* RbKSb2S4 (C2, No. 5): r2SCAN+rVV10 shifted to the HSE06 gap zero-frequency electronic refractive index 2.36, high-frequency dielectric constant ε$_{∞}$ 5.55, index of refraction n for 589 nm light 2.57, birefringence in the long-wavelength limit 0.545, 589 nm birefringence 0.742, direct absorption onset at α = 1 μm⁻¹ 2.54 eV
* Hg$_{3}$SbAsS$_{3}$ (No. 14): r2SCAN+rVV10 shifted to the HSE06 gap zero-frequency electronic refractive index 3.08, high-frequency dielectric constant ε$_{∞}$ 9.47, index of refraction n for 589 nm light 3.59, birefringence in the long-wavelength limit 0.100, 589 nm birefringence 0.122, direct absorption onset at α = 1 μm⁻¹ 2.33 eV
* K3La2YSe6 (C2/m): r2SCAN+rVV10 shifted to the HSE06 gap zero-frequency electronic refractive index 2.25, high-frequency dielectric constant ε$_{∞}$ 5.06, index of refraction n for 589 nm light 2.39, birefringence in the long-wavelength limit 0.125, 589 nm birefringence 0.167, Abbe number (ν$_{d}$) 11
* CuCrTaO6 (P42nm): r2SCAN+U shifted to the HSE06 gap zero-frequency electronic refractive index 3.08, high-frequency dielectric constant ε$_{∞}$ 9.51, index of refraction n for 589 nm light 3.21, birefringence in the long-wavelength limit 0.113, 589 nm birefringence 0.095, direct absorption onset at α = 1 μm⁻¹ 1.50 eV
* SmNdGeI$_{2}$ (No. 156): r2SCAN+rVV10 shifted to the HSE06 gap zero-frequency electronic refractive index 3.62, high-frequency dielectric constant ε$_{∞}$ 13.1, index of refraction n for 589 nm light 2.35, birefringence in the long-wavelength limit 1.082, 589 nm birefringence 1.314, direct absorption onset at α = 1 μm⁻¹ 0.72 eV
* potassium aluminum germanide K$_{5}$AlGe$_{8}$ (No. 166): r2SCAN shifted to the HSE06 gap zero-frequency electronic refractive index 3.23, high-frequency dielectric constant ε$_{∞}$ 10.4, index of refraction n for 589 nm light 4.14, birefringence in the long-wavelength limit 0.110, 589 nm birefringence 1.053, direct absorption onset at α = 1 μm⁻¹ 1.73 eV
* SmLi$_{2}$SbSe$_{4}$ (No. 10): r2SCAN shifted to the HSE06 gap zero-frequency electronic refractive index 3.03, high-frequency dielectric constant ε$_{∞}$ 9.19, index of refraction n for 589 nm light 3.62, birefringence in the long-wavelength limit 0.192, 589 nm birefringence 0.399, direct absorption onset at α = 1 μm⁻¹ 2.18 eV
* Ag2CrO2(PO4) (C2/m): r2SCAN+U shifted to the HSE06 gap zero-frequency electronic refractive index 2.26, high-frequency dielectric constant ε$_{∞}$ 5.09, index of refraction n for 589 nm light 2.64, birefringence in the long-wavelength limit 0.370, 589 nm birefringence 0.808, direct absorption onset at α = 1 μm⁻¹ 1.98 eV
* Bi$_{3}$O$_{14}$P$_{3}$ (No. 5): r2SCAN shifted to the HSE06 gap zero-frequency electronic refractive index 1.82, high-frequency dielectric constant ε$_{∞}$ 3.32, index of refraction n for 589 nm light 1.85, birefringence in the long-wavelength limit 0.078, 589 nm birefringence 0.082, Abbe number (ν$_{d}$) 43
* C$_{8}$H$_{8}$Br$_{2}$CoN$_{4}$ (No. 98): r2SCAN+rVV10 shifted to the HSE06 gap zero-frequency electronic refractive index 1.77, high-frequency dielectric constant ε$_{∞}$ 3.13, index of refraction n for 589 nm light 1.81, birefringence in the long-wavelength limit 0.008, 589 nm birefringence 0.009, Abbe number (ν$_{d}$) 28
* Tl2PtBrCl5 (I4mm): r2SCAN+rVV10 shifted to the HSE06 gap zero-frequency electronic refractive index 2.20, high-frequency dielectric constant ε$_{∞}$ 4.84, index of refraction n for 589 nm light 2.31, birefringence in the long-wavelength limit 0.038, 589 nm birefringence 0.058, direct absorption onset at α = 1 μm⁻¹ 3.20 eV
* Ba2SrAs2 (P-3m1): r2SCAN+rVV10 shifted to the HSE06 gap zero-frequency electronic refractive index 2.86, high-frequency dielectric constant ε$_{∞}$ 8.19, index of refraction n for 589 nm light 3.20, birefringence in the long-wavelength limit 0.129, 589 nm birefringence 0.269, direct absorption onset at α = 1 μm⁻¹ 1.32 eV
* Tl$_{3}$SbS$_{3}$ (No. 160): r2SCAN shifted to the HSE06 gap+SOC zero-frequency electronic refractive index 3.08, high-frequency dielectric constant ε$_{∞}$ 9.46, index of refraction n for 589 nm light 3.70, birefringence in the long-wavelength limit 0.207, 589 nm birefringence 0.174, direct absorption onset at α = 1 μm⁻¹ 1.82 eV
* CsMn2F6 (Imma): r2SCAN+U shifted to the HSE06 gap zero-frequency electronic refractive index 1.98, high-frequency dielectric constant ε$_{∞}$ 3.93, index of refraction n for 589 nm light 1.55, birefringence in the long-wavelength limit 0.282, 589 nm birefringence 0.460, direct absorption onset at α = 1 μm⁻¹ 1.15 eV
* K2RuONCl5 (Pnma): r2SCAN shifted to the HSE06 gap zero-frequency electronic refractive index 1.87, high-frequency dielectric constant ε$_{∞}$ 3.51, index of refraction n for 589 nm light 1.94, birefringence in the long-wavelength limit 0.140, 589 nm birefringence 0.168, Abbe number (ν$_{d}$) 18; vs experiment: refractive index 1.745 (least principal value)
* ruthenium tungsten selenide RuW$_{2}$Se$_{4}$ (No. 2): r2SCAN shifted to the HSE06 gap zero-frequency electronic refractive index 3.76, high-frequency dielectric constant ε$_{∞}$ 14.2, index of refraction n for 589 nm light 3.99, birefringence in the long-wavelength limit 0.239, 589 nm birefringence 1.419, direct absorption onset at α = 1 μm⁻¹ 1.10 eV